Ba2GaMoO6 in I4/mmm, tetragonal / HSE06 / maximum absolute site-projected moment within Mo spheres: 0.50 Bohr magnetons
CrOF3 in P41 / HSE06 / maximum absolute site-projected moment within Cr spheres: 0.94 Bohr magnetons / maximum absolute site-projected moment within O spheres: 0.30 Bohr magnetons
SrCaNi(PO4)2 in P-1, triclinic / HSE06 / maximum absolute site-projected moment within Ni spheres: 1.72 Bohr magnetons
MnIBr2 in Cm, monoclinic / HSE06 / maximum absolute site-projected moment within Mn spheres: 4.18 Bohr magnetons / maximum absolute site-projected moment within I spheres: 0.27 Bohr magnetons
Na6TlF12 in R-3, rhombohedral / HSE06 / maximum absolute site-projected moment within F spheres: 0.49 Bohr magnetons
VBrCl in P3m1, trigonal / HSE06 / maximum absolute site-projected moment within V spheres: 2.50 Bohr magnetons
CuRhF5 in C2/c, monoclinic / HSE06 / maximum absolute site-projected moment within Cu spheres: 0.82 Bohr magnetons
FeSb2O6 in P4_2/mnm, tetragonal / HSE06 / maximum absolute site-projected moment within Fe spheres: 3.48 Bohr magnetons
Ni2Se2BrCl in Pmm2, orthorhombic / HSE06 / maximum absolute site-projected moment within Ni spheres: 0.95 Bohr magnetons
Ac2MoSbO8 in P-1, triclinic / HSE06 / maximum absolute site-projected moment within Mo spheres: 0.48 Bohr magnetons
C3H8MnN2O6 in Pna2_1, orthorhombic / HSE06 / maximum absolute site-projected moment within Mn spheres: 4.29 Bohr magnetons
Ag2ClF2 in Fddd / HSE06 / maximum absolute site-projected moment within Ag spheres: 0.27 Bohr magnetons / maximum absolute site-projected moment within Cl spheres: 0.19 Bohr magnetons
CaCu3Co4O12 in Im-3, cubic / HSE06 / maximum absolute site-projected moment within O spheres: 0.15 Bohr magnetons
TaWO4 in Cmmm, orthorhombic / HSE06 / maximum absolute site-projected moment within W spheres: 1.36 Bohr magnetons
Na2PbUBr8 in P2/m, monoclinic / HSE06 / maximum absolute site-projected moment within U spheres: 1.94 Bohr magnetons
CaMn2O4 in P2_1/m, monoclinic / HSE06 / maximum absolute site-projected moment within Mn spheres: 3.30 Bohr magnetons [expt.: CaMn2O4 (orthorhombic, Pbcm): ordered moment 3.6 μB (for Mn, 4.2 K)]